Calculated properties

We ran r²SCAN on Mg8IrBi2 [C2/m, No. 12] and found that its volume is 22.8 Å3/atom.